Computed values

At the r2SCAN level, Cs2LiAl3F12 (R-3m) shows an average self-force constant of Cs of 31 N/m, an average self-force constant of Li of 43 N/m, an average self-force constant of Al of 402 N/m and an average self-force constant of F of 154 N/m. According to r2SCAN, TiTe3O8 (Ia-3) has an average self-force constant of Ti of 293 N/m, an average self-force constant of Te of 402 N/m and an average self-force constant of O of 207 N/m.